Calculated properties

compound & space group & functional & result \\
\hline
Mg4Ir7As6 & Im-3m & PBEsol + spin-orbit coupling & superconducting energy gap 0.015 meV; λ$_L$ 100 nm; ξ 3600 nm; electronic specific heat coefficient γ including electron-phonon enhancement 13 mJ/(K² mol of formula units); total DOS at the Fermi level (both spins) 0.23 per eV per atom; plasma frequency 2.2 eV \\
LaPdIn$_2$ & Cmcm, #63 & r2SCAN & superconducting energy gap 0.45 meV; relative spread of the superconducting gap 30 %; λ$_L$ 80 nm; ξ 91 nm; electronic specific heat coefficient γ including electron-phonon enhancement 14 mJ/(K² mol of formula units); total DOS at the Fermi level (both spins) 0.85 per eV per atom \\